r2SCAN predicts that rhombohedral Na4Sc3PuS8 (#166) has a hole mass (in the ab plane) of 12 m_e.